NiCo5Ge3 (space group P63/mcm) was studied in PBEsol+SOC (remark: another spin order may be lower), where its net magnetic moment per formula unit equals 1.76 μB.